DFT results

HSE gives an interstitial H atom (H_i) in BaTi2O5 [Pnma] a (+/0) defect level above the top of the valence band of 3.74 eV and a (+/0) defect level below the bottom of the conduction band of 0.79 eV. HSE gives a vanadium dopant on a Zn site in ZnGa4As4S [R3m] a (+/0) defect level above the top of the valence band of 0.26 eV and a (+/0) defect level below the bottom of the conduction band of 1.16 eV. r2SCAN with HSE06 band edges predicts that a P dopant on a Si site (P_Si) in chalcopyrite BeSiAs2 has a (+/0) defect level above the top of the valence band of 1.27 eV and a (+/0) defect level below the bottom of the conduction band of 0.39 eV. HSE predicts that an Y dopant on a Ba site (Y_Ba) in Ba4La3F17 [P1] (position 1a, x/a = 0.43, y/b = 0.84, z/c = 0.7) has a (+/0) defect level above the top of the valence band of 7.33 eV, a (+/0) defect level below the bottom of the conduction band of 0.95 eV, a (0/−) defect level above the top of the valence band of 7.36 eV and a (0/−) defect level below the bottom of the conduction band of 0.91 eV. HSE predicts that antisite Sr on the Sn sublattice (Sr_Sn) in SrSnS3 [Pnma] (remark: further charges may be stable) has a (0/2−) defect level above the top of the valence band of 1.32 eV and a (0/2−) defect level below the bottom of the conduction band of 0.28 eV. HSE predicts that an O monovacancy (V_O) in post-titanite CaGe2O5 (4f position, fractional coordinates 0, 0.5, 0.29) (remark: further charges may be stable) has a (2+/0) defect level above the top of the valence band of 3.71 eV and a (2+/0) defect level below the bottom of the conduction band of 1.17 eV. r2SCAN with HSE06 band edges predicts that a Pb dopant on a Bi site (Pb_Bi) in epsilon-Bi2O3 (remark: further charges may be stable) has a (+/−) defect level above the top of the valence band of 0.86 eV and a (+/−) defect level below the bottom of the conduction band of 2.42 eV. PBE0 predicts that a Cu–Zn defect pair (Cu_Zn–Zn_i) in ZnO (remark: Cu_Zn–Zn_i(+2) has rearranged away from the named sites) has a (2+/+) defect level above the top of the valence band of 0.96 eV.